DFT results

We ran HSE06 hybrid DFT on Al1 Cu1 F6 in P-3 (-2.4% biaxial strain in the (0001) plane, other dimensions held) (remark: doubtful) and found that its largest spin moment on one atom is 1.233 μB.
When Li replacing Ca in calcium carbodiimide in R-3m is calculated with r²SCAN with HSE06 band edges (remark: further charges may be stable), the zero phonon line (electron capture at charge 0) is 3.87 eV, the relaxation energy (electron capture at charge 0) is 0.72 eV, the mean phonon energy (electron capture at charge 0) is 65 meV, the lower bound on the Huang Rhys factor (electron capture at charge 0) is 11.1, the classical barrier to nonradiative capture (electron capture at charge 0) is 3.45 eV and the emission peak if radiative (electron capture at charge 0) is 3.15 eV.
We ran r²SCAN+U on Sr2LaFe2O7 in I4/mmm and found that its interband ε2 (3 eV) is 2.1 and its interband ε2 (5 eV) is 1.4.
When As2 B2 In1 Sb1 in Imm2 is calculated with HSE12s, the density of states within about 0.2 eV of the Fermi level is 0.195 states/eV per atom.